Simulation summary

At the DFT-r2SCAN level, CeOsSi (#129) shows a net moment of 0.00 μB/formula unit.
According to r2SCAN+rVV10, LiSn₃SbTe₅ (#160) has a net magnetic moment of 0.00 μB/formula unit.
According to HSEsol, AgBr₂ (#12) has a magnetic moment of 1.00 μB/formula unit.
At the DFT-r2SCAN level, Ba₄SrSn₃O₁₂ (#229) shows a magnetic moment of 2.0 μB/formula unit.